IrCu (#129) | PET-OMAD-S (machine-learned potential) | softest optical mode frequency at q = 0 (negative if unstable): 118.7 cm⁻¹ | coefficient of linear expansion at 300 K averaged over the three principal axes: 7.911 ppm/K | mode-averaged Grüneisen parameter at T = 300 K: 1.828 | heat capacity C_p at 300 K: 47.94 J/(mol K) | entropy S at T = 298.15 K: 65.82 J/(mol K)
manganese aluminium boride MAB phase (Mn2AlB2) (#65) | PBEsol+DMFT | Sommerfeld coefficient γ: 17.295 mJ/(mol K²)